Calculated properties

Crystal  Space group  System  Theory  Result
Ruddlesden-Popper ZrSr2O4  I4/mmm, No. 139  -  r2SCAN  density-of-states mass of conduction electrons 1.3 m_e; effective conduction band density of states (300 K) 3.8e+19 per cm³; CB1–CB2 separation 0.68 eV; hole effective mass 1.7 m_e; density of states effective mass of holes 3.3 m_e; effective valence band density of states (300 K) 1.5e+20 per cm³
Ti2ZrPb3O9  Pmm2, No. 25  p-type conduction  r2SCAN+SOC  (PF/τ)_max (300 K) 7.0 ×10¹⁰ W/(m K² s); (PF/τ)_max (600 K) 19 ×10¹⁰ W/(m K² s); (PF/τ)_max (900 K) 31 ×10¹⁰ W/(m K² s)
BiZn6Ag6  Immm, No. 71  -  r2SCAN  bismuth electric field gradient (V_zz) 15.1 ×10²¹ V/m²; EFG asymmetry parameter η at the Bi site 0.27; magnitude of C_Q(Bi) 154 MHz; frequency of the uppermost Bi NQR line 25.6 MHz
AlPt2ScCa  I-4m2, No. 119  neutral Al-on-Sc antisite defect (Al_Sc), 25-site supercell, all Δμ = 0 relative to the elemental phases  MACE-MPA-0 (machine-learned potential)  E_f 0.02 eV